{"compound": "KCaCO3F", "space_group": "P-6m2, no. 187", "method": "DFT-r2SCAN", "remark": "signs depend on the cell's orientation", "piezoelectric stress coefficient e22 [C m⁻²]": -0.27}
{"compound": "In2AgY", "space_group": "I4/mmm, no. 139", "method": "Meep, on r2SCAN", "wire-grid polarizer extinction ratio at 365 nm [dB]": 24.1, "wire-grid transmittance T at λ = 365 nm [%]": 67}
{"compound": "La3Si2O8F", "space_group": "C2/c, no. 15", "system": "300 K", "method": "DFT-r2SCAN", "phonon thermal conductivity [W/(m K)]": 2.2, "lattice contribution to thermal conductivity in the isotopically pure limit [W/(m K)]": 2.2, "lattice thermal conductivity of a polycrystal with 100 nm grains [W/(m K)]": 1.8, "thermal diffusivity α (lattice only) [mm²/s]": 1.0, "constant-volume volumetric heat capacity ρc_v [MJ/(m³ K)]": 2.15, "mode-heat-capacity-weighted average anharmonic linewidth as a percentage of frequency": 2.8}
{"compound": "C38H34Br2P2Pd", "space_group": "P-1, no. 2", "method": "DFT-r2SCAN", "r2SCAN E_g w/o SOC [eV]": 2.45}